Formula; Symmetry; Method; Result
Se4 Ti5; I4/m, No. 87; PET-OMAD-S (machine-learned potential); "unit cell volume 316.4 Å³; number of formula units Z 2; volume per atom 17.58 Å³"
wurtzite zinc telluride; -; r2SCAN+rVV10; unit cell volume (Z = 2) 112.5 Å³
CdFeO2; P4/mmm; PET-OMat-S (machine-learned potential); "unit cell volume 49.39 Å³; number of formula units Z 1; volume per atom 12.35 Å³"
Hg4 S1 Te3; P-43m, No. 215; r2SCAN+rVV10; "unit cell volume 258.5 Å³; number of formula units Z 1"
silver hexafluorosilicate; C2/m, No. 12; DFT-r2SCAN; unit cell volume (18 atoms) 233.3 Å³
Cd4Zn2Te3S3; C2; Stillinger-Weber (force field); "unit cell volume 657.5 Å³; number of formula units Z 2"
Br6 Ca1 Sr2; P2_1/c, No. 14; r2SCAN+rVV10; "unit cell volume 1149 Å³; number of atoms in the cell 36"
I1 K1 Ni1 O6; P312, No. 149; DFT (LDA); "unit cell volume 124.8 Å³; number of atoms in the cell 9"
F6 Mn1 Ra2; P-3m1, No. 164; r2SCAN+U; "unit cell volume 144.5 Å³; number of formula units Z 1"
Li2PbGeS4; I-42m; vdW-DF-cx; "unit cell volume (16 atoms) 328.2 Å³; volume per atom 20.51 Å³"
Ga1 Mg5 Sn1; P4/mmm, No. 123; r2SCAN+SOC; unit cell volume (Z = 1) 154.1 Å³
CuZrO3; Pnma; DFT-r2SCAN; unit cell volume (20 atoms) 208.8 Å³
ordered Sn0.5Ge0.5; I-4m2, No. 119; DFT-PBEsol; unit cell volume (4 atoms) 116.7 Å³
GeSi4C5; P3m1; PET-MAD-S 1.6 (machine-learned potential); unit cell volume (10 atoms) 106.7 Å³
GeSnN2; R-3m; rVV10; "unit cell volume (hexagonal axes, 12 atoms) 163.7 Å³; volume per atom 13.65 Å³"
Ag2 Ge1 Pt1 Sr1; I4mm, No. 107; SG4; unit cell volume (Z = 2) 205.8 Å³
Hf2 N5 Ti1 Zr2; R-3m, No. 166; DFT-PBEsol; unit cell volume (hexagonal axes, 30 atoms) 334.3 Å³
Au4 Ta1; I4/m, No. 87; BEEF-vdW; "unit cell volume (Z = 2) 181.1 Å³; volume per atom 18.11 Å³"
CsRb3Ca4As2Sb2; I4mm; DFT (LDA); "unit cell volume 858.8 Å³; number of formula units Z 2; volume per atom 35.79 Å³"
Hg1 Mn1 Ni2; Fm-3m, No. 225; DFT-PBEsol; "unit cell volume 213.1 Å³; number of atoms in the cell 16"
ilmenite-type zinc metatitanate; -; GAM; unit cell volume (hexagonal axes, 30 atoms) 328.0 Å³
Ge3 Ni5; C2/c, No. 15; DFT-PBE; "unit cell volume (Z = 4) 405.5 Å³; volume per atom 12.67 Å³"
C4 Ge4 Si5 Sn3; P3m1, No. 156; PET-OMAD-S (machine-learned potential); "unit cell volume (16 atoms) 279.1 Å³; volume per atom 17.45 Å³"
Rb4BiSb(IO3)10; C2; r2SCANh; unit cell volume (Z = 2) 1617 Å³
Ga2 Ge2 In2 Se3 Te3; Amm2, No. 38; DFT-HSE06; "unit cell volume 613.8 Å³; number of formula units Z 2; volume per atom 25.58 Å³"
Fe2Co7Ni; P3m1; EAM (force field); "unit cell volume 111.5 Å³; number of formula units Z 1; volume per atom 11.15 Å³"
SrCaMg; Pnma; DFT-r2SCAN; unit cell volume (Z = 4) 472.6 Å³
H3 Mg1 Ni2; I4/mmm, No. 139; DFT-r2SCAN; unit cell volume (Z = 2) 92.76 Å³
Mo3 O4; P6_3/m, No. 176; DFT-r2SCAN; "unit cell volume 174.7 Å³; number of atoms in the cell 14; volume per atom 12.48 Å³"
Fe1 Ta4 Ti1; C2/m, No. 12; DFT-PBEsol; "unit cell volume 192.5 Å³; number of formula units Z 2"
MgZn5O6; P-3m1; vdW-DF-cx; unit cell volume (Z = 1) 117.1 Å³
Nd2ZnO4; I4/mmm; SevenNet-0 (machine-learned potential); unit cell volume (Z = 2) 189.9 Å³